r2SCAN with HSE06 band edges run on AgCuIn2S4 in I-42m, holmium at the silver position, growth conditions most conducive to defect formation (remark: further charges may be stable) finished: formation energy in the +2 charge state with the Fermi level at the valence band maximum = 0.46 eV, formation energy in the +1 charge state with the Fermi level at the valence band maximum = 1.48 eV, formation energy in the 0 charge state with the Fermi level at the valence band maximum = 2.55 eV
r2SCAN+rVV10 with HSE06 band edges run on Ga4CdSb4Se in R3m, #160, N_Se, in the growth regime where the defect forms most readily finished: formation energy in the 0 charge state with the Fermi level at the valence band maximum = 1.95 eV, formation energy in the -1 charge state with the Fermi level at the valence band maximum = 1.97 eV
r2SCAN with HSE06 band edges run on zirconium germanate (ZrGeO4) in I41/a, #88, Ho_Zr, in the growth regime where the defect forms most readily (remark: further charges may be stable) finished: formation energy in the +1 charge state with the Fermi level at the valence band maximum = 2.69 eV, formation energy in the 0 charge state with the Fermi level at the valence band maximum = 2.08 eV, formation energy in the -1 charge state with the Fermi level at the valence band maximum = 2.98 eV
r2SCAN with HSE06 band edges run on TmAgSe2 in P212121, silver on the thulium site, growth conditions most conducive to defect formation (remark: further charges may be stable) finished: formation energy in the -1 charge state with the Fermi level at the valence band maximum = 1.54 eV, formation energy in the -2 charge state with the Fermi level at the valence band maximum = 1.76 eV
r2SCAN with HSE06 band edges run on KAuI4O12 in C2, #5, K_Au, chemical potential limit: equilibrium with host decomposition phases finished: formation energy in the 0 charge state with the Fermi level at the valence band maximum = 2.61 eV, formation energy in the -2 charge state with the Fermi level at the valence band maximum = 6.26 eV
r2SCAN with HSE06 band edges run on V4Bi6CaO20 in P-1, #2, Co_V, 2i site at (0.34, 0.38, 0.25), under the growth conditions most favorable for the defect finished: formation energy in the +2 charge state with the Fermi level at the valence band maximum = 0.80 eV, formation energy in the +1 charge state with the Fermi level at the valence band maximum = 1.34 eV, formation energy in the 0 charge state with the Fermi level at the valence band maximum = 2.10 eV, formation energy in the -1 charge state with the Fermi level at the valence band maximum = 3.30 eV, formation energy in the -2 charge state with the Fermi level at the valence band maximum = 5.47 eV, formation energy in the -3 charge state with the Fermi level at the valence band maximum = 8.31 eV
r2SCAN with HSE06 band edges run on Cd3Ag2P10 in R3m, #160, As_P, 9b lattice site, (x, y, z) = (0.18, 0.82, 0.24), growth limit where this defect forms most easily finished: formation energy in the +2 charge state with the Fermi level at the valence band maximum = 0.91 eV, formation energy in the 0 charge state with the Fermi level at the valence band maximum = 0.09 eV
r2SCAN with HSE06 band edges run on DyLi3Sb2 in P-3m1, #164, Dy_Li, Wyckoff 1a (0, 0, 0), at the chemical potential limit that most favors the defect (remark: further charges may be stable) finished: formation energy in the +2 charge state with the Fermi level at the valence band maximum = 0.49 eV, formation energy in the +1 charge state with the Fermi level at the valence band maximum = 0.59 eV, formation energy in the 0 charge state with the Fermi level at the valence band maximum = 0.71 eV
r2SCAN+rVV10 with HSE06 band edges run on ZnTe in F-43m, Li on Zn's site, in the growth that favours it most finished: formation energy in the 0 charge state with the Fermi level at the valence band maximum = 0.90 eV, formation energy in the -1 charge state with the Fermi level at the valence band maximum = 0.97 eV
r2SCAN with HSE06 band edges run on cubic perovskite barium zirconate, H_i, in the growth regime where the defect forms most readily finished: formation energy in the +1 charge state with the Fermi level at the valence band maximum = -1.43 eV, formation energy in the -1 charge state with the Fermi level at the valence band maximum = 6.37 eV
r2SCAN with HSE06 band edges run on ZnAl10O16 in R3m, Si on Al's site, site 3a at 0 0 0.31, in the growth that favours it most (remark: further charges may be stable) finished: formation energy in the +1 charge state with the Fermi level at the valence band maximum = -2.82 eV
r2SCAN+rVV10 with HSE06 band edges run on rhombohedral antimony triiodide, Se_I, chemical potential limit: equilibrium with host decomposition phases (remark: further charges may be stable) finished: formation energy in the +3 charge state with the Fermi level at the valence band maximum = 0.99 eV, formation energy in the +2 charge state with the Fermi level at the valence band maximum = 0.96 eV, formation energy in the +1 charge state with the Fermi level at the valence band maximum = 1.24 eV, formation energy in the -1 charge state with the Fermi level at the valence band maximum = 1.54 eV
r2SCAN with HSE06 band edges run on thortveitite (scandium disilicate) in C2/m, #12, Co_Sc, in the growth regime where the defect forms most readily finished: formation energy in the 0 charge state with the Fermi level at the valence band maximum = 1.36 eV, formation energy in the -1 charge state with the Fermi level at the valence band maximum = 3.99 eV
r2SCAN with HSE06 band edges run on TiGe2O6 in C2/c, Ti on Ge's site, in the growth that favours it most finished: formation energy in the +3 charge state with the Fermi level at the valence band maximum = -1.90 eV, formation energy in the 0 charge state with the Fermi level at the valence band maximum = 0.17 eV
r2SCAN with HSE06 band edges run on MgIn2S4 in Fd-3m, Al on Mg's site, in the growth that favours it most finished: formation energy in the +1 charge state with the Fermi level at the valence band maximum = -1.83 eV, formation energy in the 0 charge state with the Fermi level at the valence band maximum = 0.87 eV, formation energy in the -1 charge state with the Fermi level at the valence band maximum = 4.24 eV
r2SCAN+rVV10 with HSE06 band edges run on LaSb3Te6 in P21/m, #11, v_Sb, Wyckoff site 2e at 0.61, 0.25, 0.14, growth conditions giving the lowest defect formation energy (remark: further charges may be stable) finished: formation energy in the +1 charge state with the Fermi level at the valence band maximum = 1.17 eV, formation energy in the -1 charge state with the Fermi level at the valence band maximum = 1.25 eV, formation energy in the -3 charge state with the Fermi level at the valence band maximum = 1.83 eV